First-principles data

crystal; symmetry; system; theory; linear specific heat coefficient γ [mJ/(mol K²)]
CHf2N2Nb2; Imm2, #44; -; PBEsol+DMFT; 5.621
Ca3Co4Ga2; C2/m; (110) surface, 7.6 Å film; PBEsol+DMFT; 139.68
CuGa3In2O6; C2/m, #12; -3% biaxial strain in the (001) plane; PBEsol+DMFT; 9.16
Co2PtNi; Pmmm; -; PBEsol+DMFT; 77.44
Ti4CoZn3; P4/mmm; -; PBEsol+DMFT; 16.056
CHfTi2; Cmmm, #65; -; PBEsol+DMFT; 8.440
AlLuNi4; F-43m, #216; -; PBEsol+DMFT; 14.910
(1 0 1) Ga4Nb2Ti surface; I4/mmm, #139; 12.6 Å film; PBEsol+DMFT; 9.373
CuRuZr4; Cmmm, #65; -; PBEsol+DMFT; 8.622
CuNb2; -; slab cut parallel to the (001) plane, about 9 Å thick; PBEsol+DMFT; 9.216
Co2Ge2Pt; P4/mbm, #127; -; PBEsol+DMFT; 10.855
CaNbO3; R3c, #161; -; PBEsol+DMFT; 5.915
MoZn7; Fm-3m, #225; -; PBEsol+DMFT; 6.272
S4Sn3Te4Ti; C2, #5; -0.75% biaxial strain in the (100) plane; PBEsol+DMFT; 9.23
NTi2Zn; P63/mmc, #194; -; PBEsol+DMFT; 5.980
GaV2; I4/mmm, #139; -; PBEsol+DMFT; 8.517
WCo3; I4/mmm; (100) surface, 3.6 Å film; PBEsol+DMFT; 33.336
Co3V2; I4/mmm, #139; -; PBEsol+DMFT; 36.065
Al2PdSe4; P-42m, #111; -; PBEsol+DMFT; 14.441
AuV; P4/nmm, #129; -; PBEsol+DMFT; 16.790
B4CrW; P6/mmm, #191; -; PBEsol+DMFT; 25.716
PdSe2; P21/c, #14; -; PBEsol+DMFT; 1.509
Al4Co10NiPt; Imm2, #44; -; PBEsol+DMFT; 122.05
γ-O5Ti3; -; -3.6% uniaxial strain along [100], other dimensions held; PBEsol+DMFT; 12.328